Simulation summary

crystal; space group; system; method; remark; result
trigonal Ag2HfP2; P-3m1; -; HSE03; -; min. optical phonon freq. at Γ (imag. as negative) 65.24 cm⁻¹
tetragonal SnF4 (001)/tetragonal YPO4 (110) stack; -; -; r²SCAN+rVV10; -; "separation work 0.599 J/m²; closest atomic contact across the interface 2.04 Å; interface dipole potential 1.51 eV"
monoclinic CaMnInCl5; C2/c; -; r²SCAN + SOC; -; "magnetocrystalline anisotropy coefficient 0.012 MJ/m³; magnetic anisotropy ΔE 0.017 meV per magnetic atom"
monoclinic Sc2Co3Ge5; C2/c; -; r²SCAN; -; "d_NN(Co–Ge) 2.25 Å; d_NN(Sc–Ge) 2.83 Å"
tetragonal Ag2MgSnS4; I-4; -; r²SCAN; signs depend on the cell's orientation; "r63 (ionic) -1.84 pm/V; r41 (ionic) -1.76 pm/V; r51 (ionic) 0.03 pm/V; r13 (ionic) -0.02 pm/V"
(001) orthorhombic LaNi3In6 surface; Pmmn; terminated by In over 2 In; r²SCAN; -; E_vac − E_F 4.41 eV
monoclinic NaTl5Br6; C2/m; -; r²SCAN+rVV10; -; theoretical lowest direct energy gap with spin–orbit effects 2.43 eV
monoclinic WCl4; C2/m; -; vdW-DF2; -; net spin moment 0.00 μB per atom
orthorhombic Sr2MgSbAs; Cmc21; -; HSE06 + SOC; -; intrinsic carrier concentration at 900 K 1.5e+16 per cm³
tetragonal MnTaN; P4/nmm; -; r²SCAN; -; net spin moment 0.00 μB per atom
tetragonal CaHfO3; P4mm; -; r²SCAN; -; "Hf quadrupolar coupling constant C_Q (absolute value) 391 MHz; position of the highest-frequency peak in the hafnium NQR spectrum 83.7 MHz"
orthorhombic ordered Hg0.25Zn0.75Te; Pmn21; Vac_Te defect, Wyckoff position 2a (0, 0.16, 0.39); DD-RSH-CAM; -; "(0/2+) thermodynamic transition level above the valence band edge 0.47 eV; (0/2+) thermodynamic transition level below the conduction band edge 1.58 eV; (2-/0) thermodynamic transition level above the valence band edge 1.66 eV; (2-/0) thermodynamic transition level below the conduction band edge 0.38 eV"
LiZr2(AsO4)3; R-3c; -; HSE; -; "ion-clamped dielectric constant 2.93; n 1.71; optical birefringence 0.032; optical reflectivity at photon energies below E_g 0.069; α_el 25.3 Å³ per formula unit"
Lu2Si2O7; C2/m; interstitial H; HSE; -; "(-/+) thermodynamic transition level above the valence band edge 4.36 eV; (-/+) thermodynamic transition level below the conduction band edge 2.18 eV"
cubic Y4N3; Pm-3m; -; r²SCAN; -; cell volume per atom 16.8 Å³/atom
tetragonal BaSr2Mg; P4mm; -; r²SCAN; -; "ρ_ab (phonon-limited, 300 K) 47.06 μΩ·cm; ρ_c (phonon-limited, 300 K) 46.58 μΩ·cm; e-ph coupling constant 0.260; electron mean free path λ (300 K) 7.129 nm"
tetragonal Sr2YbAsCl3; P4/mmm; -; r²SCAN+rVV10; -; "convex hull distance ΔE_hull 83 meV atom⁻¹; E_coh per atom 4.19 eV atom⁻¹; density 4.22 g/cm^3; spin-orbit-corrected formation energy per atom -2.303 eV atom⁻¹"
orthorhombic Ba2AgSi3; Fddd; In_Si defect, Wyck. 32h, x/a = 0.11, y/b = 0.3, z/c = 0.88, allowed chemical potentials that minimize the defect's E_f; r²SCAN with HSE06 band edges; -; formation energy for E_F in the middle of the band gap 0.86 eV
ZrMoO5; C2/c; -; r²SCAN; -; "ion-clamped dielectric constant 3.78; n 1.94; optical birefringence 0.209; optical reflectivity at photon energies below E_g 0.103; α_el 13.2 Å³ per formula unit; frequency of the highest polar LO mode 974 cm⁻¹"
MoSi2-type Au2Al; -; -; HSE; -; "N(E) within ~0.2 eV of E_F 0.205 states/eV per atom; average Fermi velocity 13.30 10⁵ m/s"
orthorhombic La2Zn2O5; Pnma; -; G0W0 with spin-orbit coupling; -; theoretical band gap E_g 3.83 eV
orthorhombic HfZr2Co6Sn3; Immm; -; r²SCAN+rVV10; -; ΔH_f -0.44 eV atom⁻¹
rhombohedral Cu5Al9TiS20; R-3m; wavelength: 555, thickness: 200; r²SCAN; -; "smallest eigenvalue of the plasma frequency tensor 1.92 eV; principal plasma energy ratio ħω_p,mid/ħω_p,max 1; reflectance (555 nm) 13 %; LSPR quality factor −ε′/ε″ (λ = 555 nm) 0.00; color coordinate L* 42; a* (CIE 1976 L*a*b*) -3"
trigonal YH2Br; P-3m1; at a temperature of 600 K; r²SCAN+rVV10; -; "phonon frequency below which 50% of the heat is carried for a grain size of 100 nm 85 cm⁻¹; phonon frequency below which 90% of the heat is carried for a grain size of 100 nm 201 cm⁻¹"
B4 ZnO; -; (Cl_O + N_O) complex; PBE0; -; "complex binding energy (energy released on pairing) for Cl_O• + N_O× -> (Cl_O-N_O)• 0.16 eV; complex binding energy (energy released on pairing) for Cl_O• + N_O′ -> (Cl_O-N_O)× 0.49 eV"
monoclinic VB2O4; P21; -; r²SCAN+U; -; cell volume per atom 8.3 Å³/atom
(110) tetragonal Ni8Pd surface; I4/mmm; terminated by 3 Ni over 3 Ni; r²SCAN; -; E_vac − E_F 4.93 eV
PdPt2B; Cmcm; -; r²SCAN; -; "ε_2 at 0.5 eV excluding the intraband (Drude) term 85; ε_2 at 0.75 eV excluding the intraband (Drude) term 51; ε_2 at 1 eV excluding the intraband (Drude) term 39; ε_2 at 1.25 eV excluding the intraband (Drude) term 33; ε_2 at 1.5 eV excluding the intraband (Drude) term 27; ε_2 at 2 eV excluding the intraband (Drude) term 20"
hexagonal Lu5Ge3; P63/mcm; -; r²SCAN; metallic, and in good metals electrons carry most of the heat; "ratio of bulk to shear moduli (K/G) 1.29; longitudinal speed of sound 4.13 km s⁻¹; shear sound velocity 2.55 km s⁻¹; mean sound velocity v_m 2.82 km s⁻¹; θ_Debye 296 K; minimum lattice thermal conductivity 0.64 W m⁻¹ K⁻¹"
TaIrPd2; Amm2; -; r²SCAN; -; worst-axis resistivity scaling figure of merit ρ_0 × λ 43.9 ×10⁻¹⁶ Ω m²
Ni3Ir; Cmmm; -; r²SCAN; -; "hyperbolic spectral bandwidth Δ(ħω) 0.00 eV; average interband dielectric loss factor ε″ over the 800–2500 nm band 59"
rhombohedral CdPbF6; R-3; fixed ZnPbF6 cell; GGA-PBEsol; -; "min. optical phonon freq. at Γ (imag. as negative) 84.14 cm⁻¹; direction-averaged optical dielectric constant 2.872; n_avg (long-wavelength limit, mean over directions) 1.695; n_e − n_o 0.010"